Calculated properties

r2SCAN gives barium bismuth oxide (Ba4Bi3O11) [Amm2] a daylight transmission at 10 nm thickness of 75 %, a hyperbolic bandwidth of 0.32 eV and an interband ε2 averaged over 800–2500 nm of 1.0. r2SCAN+rVV10 gives BaISb [Cmcm] a daylight transmission at 10 nm thickness of 85 %, a hyperbolic bandwidth of 1.89 eV and an interband ε2 averaged over 800–2500 nm of 4.6. r2SCAN predicts that intermetallic Sr2Ir [Fm-3m] has a daylight transmission at 10 nm thickness of 50 % and an interband ε2 averaged over 800–2500 nm of 6.5. r2SCAN+rVV10 gives Ca4Cu3Sb8 [P-4m2] a daylight transmission at 10 nm thickness of 57 %, a hyperbolic bandwidth of 0.00 eV and an interband ε2 averaged over 800–2500 nm of 27. r2SCAN+rVV10 gives Ba2CuAuN [P4/mmm] a daylight transmission at 10 nm thickness of 69 %, a hyperbolic bandwidth of 0.00 eV and an interband ε2 averaged over 800–2500 nm of 11. r2SCAN predicts that Ca2O2SbSe2 [C2/m] has a daylight transmission at 10 nm thickness of 57 %, a hyperbolic bandwidth of 0.85 eV and an interband ε2 averaged over 800–2500 nm of 0.00. r2SCAN predicts that CaGeSi [C2/m] has a daylight transmission at 10 nm thickness of 26 %, a hyperbolic bandwidth of 0.11 eV and an interband ε2 averaged over 800–2500 nm of 1.8.